First-principles data

TaNiPt (C2/m), under biaxial strain of +2% in the (001) plane
functional: r2SCAN
volume: 15.1 Å³/atom

TiVO4 (P1)
functional: r²SCAN+U
hole eff. mass (19° from [1−10]): 4.3 m₀
hole eff. mass (8° from [110]): 9.8 m₀
hole eff. mass (8° from ab-plane normal): 19 m₀

RbSr(CO3)F (P-6m2)
functional: r2SCAN
bulk modulus K: 50 GPa

Ba2Au4Ga3Sn (P-4m2)
functional: r2SCAN
CIELAB lightness: 85
CIELAB a*: -1
colour coordinate b*: 5
CIELAB chroma C*: 5